We ran r2SCAN+rVV10 shifted to the HSE06 gap on SiCCl3F3 (space group C2/m) and found that its refractive index at 589 nm for light polarized almost perpendicular to the bc plane is 1.53, its refractive index for 589 nm light polarised parallel to the b-axis is 1.61 and its refractive index n for 589 nm light polarised at 10° to the c axis is 1.61. When Mg2Ir5GeB2 (space group P4/mbm) is calculated with r²SCAN, the wavelength of the reflectance dip is 690 nm and the dip reflectance is 42 %. We ran G0W0 from r2SCAN on MgBO2F (space group Pca21) and found that its calculated Eg,dir − Eg (G0W0, no excitonic effects) is 0.00 eV. We ran r²SCAN on Li8PuO6 (space group R-3) and found that its lattice vibrational free energy at 50 K is 71 meV atom⁻¹, its lattice vibrational free energy at 100 K is 70 meV atom⁻¹, its lattice vibrational free energy at 200 K is 64 meV atom⁻¹, its lattice vibrational free energy at 298 K is 51 meV atom⁻¹, its lattice vibrational free energy at 600 K is -25 meV atom⁻¹ and its lattice vibrational free energy at 1000 K is -180 meV atom⁻¹. We ran r²SCAN on Ti2Pt2InSb (space group I-42d) and found that its highest electromechanical coupling k² in the thickness-shear mode is 1.8 %, its largest effective transverse piezoelectric coefficient of a clamped film is 0.58 C/m2 and its highest figure of merit for piezoelectric energy harvesting is 1.5 GPa. We ran r2SCAN + SOC on K2PdAs2 (space group Cmcm) (remark: The undoped crystal's own electrons and holes change the coefficient by 10 μV/K or more up to 10¹⁸ per cm³ at 600 K and up to 10¹⁹ at 900 K, and the second set's often at heavier doping and lower temperature too. Those values hang on the gap, and on giving electrons and holes the same relaxation time. r2SCAN usually makes a gap too narrow. HSE06 gives these bands a gap of 1.53 eV) and found that its S_undoped(600 K) is 107 μV/K and its S_undoped(900 K) is 71 μV/K. We ran Boltzmann equation in r2SCAN+rVV10 on AlSi8As (space group R3m) (temperature: 300, grain: 20) and found that its κl,avg (300 K, phonon BTE, r2SCAN) is 63.95 W/m-K, its lattice thermal conductivity along the least conductive direction at room temperature (BTE, r2SCAN) is 33.12 W/m-K, its κL,max/κL,min at room temperature (r2SCAN, BTE) is 2.40, its average phonon linewidth-to-frequency ratio at room temperature from the Boltzmann transport equation with r2SCAN is 0.33 %, its coherence fraction κC/(κP + κC) at room temperature from r2SCAN BTE calculations is 0.26 % and its r²SCAN+rVV10 κl,avg at room temperature and grain size d = 20 nm is 9.47 W/m-K. We ran r²SCAN on hexagonal Laves phase HfFe2 and found that its C11 is 287 GPa, its C12 is 85.6 GPa, its C13 is 81.4 GPa, its C33 is 275 GPa and its C44 is 80.3 GPa.